* Ge2 Ir1 O6 [#164]: r²SCAN (remark: the magnetic order is undecided) net spin moment 0.11 μ_B/atom
* Br4 Co1 Cs1 Rb1 [#11]: r2SCAN+U+rVV10 net spin moment 0.00 μ_B/atom
* Ca3 Fe1 Ru1 Se8 [#160]: v2-sregTM net spin moment 0.29 μ_B/atom
* Fe1 Pt9 V2 [#123]: HSE net spin moment 0.80 μ_B/atom